DFT results

[r²SCAN+rVV10] Eu2CuTe4 (space group P-4m2, tetragonal): net magnetic moment = 1.92 μB per atom
[SCAN+rVV10] LaPt4Zn (space group Cmmm): volume = 17.7 Å³ per atom
[r2SCAN] Sc3Ru2RhSn3 (space group P-62m, hexagonal): electrons per atom (filled shells, Sc 3d) = 1.8, band centre from the Fermi level (filled shells, Sc 3d) = -1.96 eV, electrons per atom (filled shells, Ru 4d) = 7.6, band centre from the Fermi level (filled shells, Ru 4d) = -1.83 eV, electrons per atom (filled shells, Rh 4d) = 8.5, band centre from the Fermi level (filled shells, Rh 4d) = -2.72 eV
[r2SCAN] Ti4Sn2CO (space group P-3m1, trigonal): plasma frequency = 4.58 eV, rms Fermi velocity = 4.44 ×10⁵ m/s, resistivity times mean free path = 11.2 ×10⁻¹⁶ Ω m², lowest plasma frequency = 2.85 eV, highest plasma frequency = 5.24 eV, resistivity times mean free path along best axis = 8.49 ×10⁻¹⁶ Ω m²